Computed values

Formula; Symmetry; Method; Reflection dip wavelength λ_dip [nm]; Reflectance R(λ_dip) [%]
tetragonal CrMn2FeN; P4/mmm; DFT-r2SCAN; 670; 45
tetragonal Ca2ScRh5Ge2; P4/mbm; DFT-r2SCAN; 390; 34
tetragonal Hf2MoSb; P4/mmm; DFT-r2SCAN; 400; 47
cubic Y4CoGa12; Im-3m; DFT-r2SCAN; 690; 59